Simulation summary

| crystal | symmetry | system | theory | result | expt. |
|---|---|---|---|---|---|
| Bi1 Te2 Y3 | Immm | - | r2SCAN+rVV10 | energy above hull 14 meV/atom; cohesive energy 4.86 eV/atom; states at Fermi level 0.47 per eV per atom; unenhanced Sommerfeld coefficient 6.72 mJ/(mol K²); density 6.82 g/cm³; formation energy with spin-orbit coupling -1.413 eV/atom | - |
| Br3 Ca1 K1 | Pnma | - | r2SCAN+rVV10 | vibrational entropy (50 K) 46.0 J/(mol K); vibrational entropy (100 K) 104.0 J/(mol K); vibrational entropy (200 K) 180.5 J/(mol K); vibrational entropy (298 K) 228.0 J/(mol K); vibrational entropy (600 K) 314.0 J/(mol K); vibrational entropy (1000 K) 377.0 J/(mol K) | - |
| S3 Se3 Ti2 V1 | Cm | keeping the Mo2VS3Se3 lattice | PBEsol+DMFT | electronic heat capacity coefficient γ 23.715 mJ/(mol K²) | - |
| Au2 Pd9 Pt1 | P4/mmm | - | r2SCAN | energy above hull 6 meV/atom; cohesive energy 4.16 eV/atom; states at Fermi level 1.26 per eV per atom; unenhanced Sommerfeld coefficient 35.6 mJ/(mol K²); density 13.91 g/cm³; formation energy with spin-orbit coupling -0.049 eV/atom | - |
| alpha-Sm2S3 | Pnma | - | r2SCAN | vibrational entropy (50 K) 15.5 J/(mol K); vibrational entropy (100 K) 51.5 J/(mol K); vibrational entropy (200 K) 115.0 J/(mol K); vibrational entropy (298 K) 159.5 J/(mol K); vibrational entropy (600 K) 243.5 J/(mol K); vibrational entropy (1000 K) 306.5 J/(mol K) | Sm2S3 (phase not stated): standard entropy 179 J/(mol K) (298.15 K) |
| Zn3ScAlO6 | R3m | - | r2SCAN | vibrational entropy (50 K) 10 J/(mol K); vibrational entropy (100 K) 44 J/(mol K); vibrational entropy (200 K) 123 J/(mol K); vibrational entropy (298 K) 197 J/(mol K); vibrational entropy (600 K) 361 J/(mol K); vibrational entropy (1000 K) 494 J/(mol K) | - |
| Cl6 Cr1 Na3 | P-31c | - | r2SCAN+U | vibrational entropy (50 K) 41 J/(mol K); vibrational entropy (100 K) 119 J/(mol K); vibrational entropy (200 K) 251 J/(mol K); vibrational entropy (298 K) 342 J/(mol K); vibrational entropy (600 K) 510 J/(mol K); vibrational entropy (1000 K) 636 J/(mol K) | - |
| B1 C1 Co1 La1 | P4/nmm | - | PBEsol+DMFT | electronic heat capacity coefficient γ 18.016 mJ/(mol K²) | - |
| zinc-blende BeS | F-43m | - | r2SCAN | isochoric heat capacity (50 K) 2.2 J/(mol K); isochoric heat capacity (100 K) 10.6 J/(mol K); isochoric heat capacity (200 K) 26.6 J/(mol K); isochoric heat capacity (298 K) 36.0 J/(mol K); isochoric heat capacity (600 K) 45.6 J/(mol K); isochoric heat capacity (1000 K) 48.2 J/(mol K) | heat capacity 34 J/(mol K) (298 K) |
| Mg1 Rh1 Zn1 | I4/mmm | - | PBEsol+DMFT | electronic heat capacity coefficient γ 3.132 mJ/(mol K²) | - |
| Ga6 Mg4 Pd7 | Im-3m | - | r2SCAN | energy above hull 21 meV/atom; cohesive energy 3.71 eV/atom; states at Fermi level 0.35 per eV per atom; unenhanced Sommerfeld coefficient 14.1 mJ/(mol K²); density 7.64 g/cm³ | - |
| Rh1 Sn1 Th1 | P-62m | - | r2SCAN | energy above hull 0.0 meV/atom; cohesive energy 5.86 eV/atom; states at Fermi level 0.22 per eV per atom; unenhanced Sommerfeld coefficient 1.56 mJ/(mol K²); density 11.13 g/cm³; formation energy with spin-orbit coupling -0.986 eV/atom | - |
| ordered Hf0.5Ti0.5O2 | R3 | - | r2SCAN, harmonic, at constant volume | harmonic heat capacity at 298 K by r2SCAN 55.5 J/(mol K) | - |
| B4 V1 Y1 | P6/mmm | - | r2SCAN | entropy at 298.15 K 72.06 J/(mol K) | - |
| ordered MoSe1.5S0.5 | P3m1 | - | r2SCAN+rVV10 | isochoric heat capacity (50 K) 12.3 J/(mol K); isochoric heat capacity (100 K) 35.4 J/(mol K); isochoric heat capacity (200 K) 59.4 J/(mol K); isochoric heat capacity (298 K) 66.9 J/(mol K); isochoric heat capacity (600 K) 72.9 J/(mol K); isochoric heat capacity (1000 K) 74.1 J/(mol K) | - |
| YIrZn2 | Pnma | - | r2SCAN | energy above hull 36 meV/atom; cohesive energy 4.13 eV/atom; states at Fermi level 0.48 per eV per atom; unenhanced Sommerfeld coefficient 4.52 mJ/(mol K²); density 9.33 g/cm³; formation energy with spin-orbit coupling -0.575 eV/atom | - |